Computed values

r2SCAN predicts that Ce2TcNi3Si4 (P-4m2) has a magnetic moment of 0.16 μB/atom. r2SCAN predicts that IrFeSi (No. 62) has a magnetic moment of 0.92 μB/atom. r2SCAN predicts that Ba3Ca2O5 (P3) has a magnetic moment of 0.00 μB/atom. r2SCAN predicts that Zn2MgS3 (No. 36) has a magnetic moment of 0.00 μB/atom. r2SCAN+U predicts that TaCrLu2O7 (No. 74) has a magnetic moment of 0.00 μB/atom. r2SCAN gives Sr2Cu(BO3)2 (P21/c) (remark: the magnetic order is undecided) a magnetic moment of 0.09 μB/atom. LDA gives ZrV2Se4 (Cm) a magnetic moment of 0.01 μB/atom. r2SCAN+D4 gives laitakarite (Bi4Se3) (R-3m) a magnetic moment of 0.00 μB/atom. HLE17 predicts that NiIrFeV (No. 47) (remark: doubtful) has a magnetic moment of 0.32 μB/atom. r2SCAN predicts that CuCs2F5 (No. 123) has a magnetic moment of 0.00 μB/atom. PBEsol gives Ce6SiO12 (R-3) a magnetic moment of 0.21 μB/atom. r2SCAN gives CuPt6Mn (No. 123) a magnetic moment of 0.00 μB/atom. r2SCAN+U gives KCeMgBr6 (P-31c) a magnetic moment of 0.11 μB/atom. r2SCAN predicts that NbHfSc14 (No. 38) has a magnetic moment of 0.36 μB/atom. PBEsol predicts that WV2Ta3C (No. 227) has a magnetic moment of 0.00 μB/atom. r2SCAN+U gives LiCaCu3Ru3O12 (R-3) a magnetic moment of 0.30 μB/atom.